Simulation summary

We ran r2SCAN+D4 on HfSbTe (space group Immm) (wavelength: 633, thickness: 10) and found that its plasma energy (minimum over polarisation directions) is 0.92 eV, its optical reflectance for 633 nm light is 47 %, its Q_LSP (−ε′/ε″) at 633 nm is 0.00, its L* is 73, its a* is 1 and its b* is 4. When BaGe (space group No. 63) is calculated with r2SCAN+rVV10, from the Fermi surface, the average Drude plasma frequency is 1.80 eV. We ran rev-vdW-DF2 on AlGePo (space group No. 166) and found that its ΔHf is -0.14 eV/atom. We ran rev-vdW-DF2 on SnICl (space group No. 11) and found that its ρ_calc is 4.88 g/cm^3 and its energy above the convex hull of competing phases is 17 meV per atom. We ran r2SCAN meta-GGA on spinel Co₃Se₄ (space group No. 227) (remark: the magnetic order is undecided) and found that its net magnetization is 0.00 μ_B/atom. When WVC (space group I-4m2) is calculated with DFT-LDA, the ΔHf is -0.21 eV/atom. When Ba2SrY4O9 (space group R3) is calculated with r2SCAN meta-GGA, the calculated direct gap Eg^dir is 4.29 eV. When Pd₂Zr₂RbAs₃ (space group No. 164) is calculated with r2SCAN meta-GGA, the ρ_calc is 6.24 g/cm^3, the energy above the convex hull of competing phases is 72 meV per atom, the crystal binding energy relative to isolated atoms is 4.48 eV/atom and the N(EF) is 0.13 per eV per atom.